NbPbS₃ (Pm3̄m, #221); PBEsol; conventional cell volume (Z = 1): 109.3 Å³
CoCu (Imma, #74); MEAM (force field); cell volume V: 186.1 Å³; number of formula units Z: 8
Hg₂Pb₄Se₅Te (P3̄m1, #164); rVV10; conventional cell volume: 353.8 Å³; number of atoms in the cell: 12; volume per atom: 29.48 Å³
LaHI2 (P63/mmc); HSE06+D3; unit cell volume (8 atoms): 224.6 Å³; volume per atom: 28.07 Å³
Ge₂Si₄Ta₃ (Fmm2, #42); PBEsol; unit-cell volume: 538.0 Å³; number of formula units Z: 4; volume per atom: 14.94 Å³
rutile-type silica; LDA; cell volume (Z = 2): 46.03 Å³
Cu₄RbS₃ (P4/mmm, #123); PBEsol; conventional cell volume (8 atoms): 138.6 Å³
HfSiTi (P6̄2m, #189); r²SCAN+SOC; unit-cell volume: 153.8 Å³; number of atoms in the cell: 9
HfMo₃Se₂Te₆ (P3m1, #156); r²SCAN+rVV10; conventional cell volume: 305.6 Å³; number of atoms in the cell: 12; volume per atom: 25.47 Å³
Co₄CuSe₈ (F4̄3m, #216); r²SCAN; volume of the unit cell (Z = 4): 964.1 Å³; volume per atom: 18.54 Å³
AlNb₁₀O₄₀ReSr₈Tl₄ (P4/m, #83); r²SCANh; cell volume V: 919.0 Å³; number of formula units Z: 1
BCrV (Cmcm, #63); r²SCAN; unit cell volume: 122.4 Å³; number of atoms in the cell: 12
Mg₂SiSn (I4/mmm, #139); r²SCAN+D3(BJ); volume of the conventional unit cell: 159.4 Å³; number of atoms in the cell: 8
GaKTe₂ (I4̄2d, #122); AM05; volume of the conventional unit cell (16 atoms): 587.5 Å³; volume per atom: 36.72 Å³
AgCd (R3̄m, #166); BEEF-vdW; unit-cell volume (hexagonal axes): 122.6 Å³; number of atoms in the cell: 6
PtSe₂Zr₆ (P6̄2m, #189); r²SCAN; cell volume V: 181.6 Å³; number of formula units Z: 1
LiNbO₆Sc₂ (P2₁/c, #14); r²SCAN; cell volume: 219.8 Å³; number of atoms in the cell: 20
PbS2 (I4/mcm); r²SCAN+SOC; unit cell volume: 285.8 Å³; number of atoms in the cell: 12
B2 CoAl (Pm-3m); r²SCAN; conventional cell volume: 22.51 Å³; number of atoms in the cell: 2
La₂RuZn₃ (R3̄m, #166); r²SCAN; unit cell volume (hexagonal axes, 18 atoms): 356.4 Å³; volume per atom: 19.80 Å³
CMn₃Sc (Pm3̄m, #221); r²SCAN; unit cell volume (Z = 1): 65.90 Å³
InB2N3 (P63/m); r²SCAN+rVV10; conventional cell volume: 131.5 Å³; number of formula units Z: 2
InRbTe₂ (I4/mcm, #140); PET-OMAD-S (machine-learned potential); unit-cell volume (Z = 4): 563.6 Å³
AlB₄Li₂ (R3̄m, #166); r²SCAN+rVV10; unit cell volume (hexagonal axes): 215.9 Å³; number of formula units Z: 3